{"compound": "KHI2", "space_group": "I4/mcm", "method": "r²SCAN+rVV10", "total magnetic moment per formula unit [μB]": 0.00}
{"compound": "CoWN2", "space_group": "P63/mmc", "method": "r²SCAN", "total magnetic moment per formula unit [μB]": 0.00}
{"compound": "LiMnAsO4", "space_group": "Pc", "method": "r²SCAN+U", "total magnetic moment per formula unit [μB]": 0.00}
{"compound": "PtNi2", "space_group": "P21/m", "method": "GGA-PBEsol", "total magnetic moment per formula unit [μB]": 1.60}
{"compound": "Zr2Co2Zn", "space_group": "P4/mbm", "method": "r²SCAN", "total magnetic moment per formula unit [μB]": 0.00}
{"compound": "ZrPtAl", "space_group": "P-6m2", "method": "r²SCAN", "total magnetic moment per formula unit [μB]": 0.00}
{"compound": "SrAl2ThO6", "space_group": "I-42m", "method": "r²SCAN", "total magnetic moment per formula unit [μB]": 0.00}
{"compound": "Ca2MgMo3O8", "space_group": "C2/m", "method": "r²SCAN+U", "remark": "the magnetic order is undecided", "total magnetic moment per formula unit [μB]": 0.00}